DFT results

DFT (r2SCAN) predicts that Mg2UNb3N6 in No. 12 has a formation energy of -1.35 eV/atom.